compound, space group, method, remark, unit cell volume [Å³], number of formula units Z
inverse spinel NiFe₂O₄, "Imma, #74", r2SCAN+D3, D3 may have made this false, 284.2, 4